{"compound": "ScNb4C4N", "space_group": "P3m1", "method": "r²SCAN with the coupling to phonons", "r2SCAN electronic specific heat coefficient γ, including any spin-orbit correction [mJ/(mol K²)]": 17.47}
{"compound": "FeB-type hafnium monoboride", "method": "Eliashberg theory (on r²SCAN's linear response, with PBEsol's spin-orbit correction)", "r2SCAN electronic specific heat coefficient γ, including any spin-orbit correction [mJ/(mol K²)]": 2.38, "anisotropic Eliashberg Tc (r2SCAN, with any spin-orbit correction) [K]": 0.1, "λe-ph": 0.35, "Tc (iso. Eliashberg, r2SCAN, incl. any SOC correction) [K]": 0.1, "intrinsic London penetration depth from r²SCAN, with any correction for spin-orbit coupling [nm]": 48, "ξ0 (clean limit, r2SCAN + any SOC correction) [nm]": 4597}
{"compound": "BaAgGe", "space_group": "Imm2", "method": "r²SCAN with the coupling to phonons", "r2SCAN electronic specific heat coefficient γ, including any spin-orbit correction [mJ/(mol K²)]": 1.46}
{"compound": "SnP3", "space_group": "R-3m", "method": "Eliashberg theory (on r²SCAN's linear response, with PBEsol's spin-orbit correction)", "r2SCAN electronic specific heat coefficient γ, including any spin-orbit correction [mJ/(mol K²)]": 2.72, "anisotropic Eliashberg Tc (r2SCAN, with any spin-orbit correction) [K]": 0.2, "λe-ph": 0.36, "isotropic Eliashberg Tc [K]": 0.1, "intrinsic London penetration depth from r²SCAN, with any correction for spin-orbit coupling [nm]": 63, "ξ0 (clean limit, r2SCAN + any SOC correction) [nm]": 5990}